According to r²SCAN, Ta-Si glass (38 at.% Si, balance Ta) (remark: a learned potential made the glass) has a density of states N(E_F) of 0.47 per eV per atom and a band-structure Sommerfeld coefficient γ_band of 1.3 ×10⁻⁴ k_B/K per atom.
According to r²SCAN, amorphous Zr56Ti33Si11 (remark: a learned potential made the glass) has a density of states N(E_F) of 1.1 per eV per atom and a band-structure Sommerfeld coefficient γ_band of 3.1 ×10⁻⁴ k_B/K per atom.